{"compound": "Ca5Bi2O2", "space_group": "P4/mmm", "system": "+1.2% biaxial strain in the (001) plane", "method": "RS-DDH", "theoretical band gap [eV]": 1.33}
{"compound": "rhombohedral vanadium(IV) selenide", "space_group": "R-3m, rhombohedral", "method": "rVV10", "theoretical band gap [eV]": 0.00}